Computed values

Ra4Hg2SnBi in #123 by PBEsol → conventional cell volume 311.6 Å³, number of formula units Z 1, volume per atom 38.95 Å³
Cd2ZnSe3 in #8 by r²SCAN → cell volume 320.9 Å³, number of formula units Z 2
RbKI2O6 in #6 by r²SCAN → cell volume 182.5 Å³, number of formula units Z 1
SrAu2F8 in I-4 by r²SCAN+rVV10 → conventional cell volume 641.1 Å³, number of formula units Z 4
GaIn3Sb3As in Pm by r²SCAN → unit-cell volume (8 atoms) 255.6 Å³, volume per atom 31.94 Å³
Eu2O2S in #164 by r²SCAN → unit-cell volume (5 atoms) 87.90 Å³, volume per atom 17.58 Å³
Si39P2Se40S39 in #1 by vdW-DF3-opt2 → unit cell volume (Z = 1) 2947 Å³, volume per atom 24.56 Å³
Ba2SiGe3 in Imm2 by SOGGA → conventional cell volume 313.3 Å³, number of atoms in the cell 12
SrMn2P2 in P-3m1 by r²SCAN+rVV10 → conventional cell volume 104.4 Å³, number of atoms in the cell 5
diindium pentatelluride (In2Te5) in #87 by PET-OMat-S (machine-learned potential) → volume of the conventional unit cell (Z = 2) 516.4 Å³
Li8TiO6 in R-3 by MACE-MPA-0 (machine-learned potential) → unit-cell volume (hexagonal axes) 385.5 Å³, number of formula units Z 3
ScHf2IrGeSi in Cmcm by r²SCAN → unit cell volume 437.8 Å³, number of formula units Z 4
Li2Be2GeO5 in #33 by r²SCANh → volume of the conventional unit cell (40 atoms) 344.4 Å³
CuPdCo2O4 in #10 by r²SCAN → unit-cell volume 80.28 Å³, number of atoms in the cell 8, volume per atom 10.04 Å³
Ni in Fm-3m by r²SCAN → cell volume V 42.08 Å³, number of atoms in the cell 4
TiBi2AlO6 in #146 by r²SCAN → unit-cell volume (hexagonal axes, 30 atoms) 355.7 Å³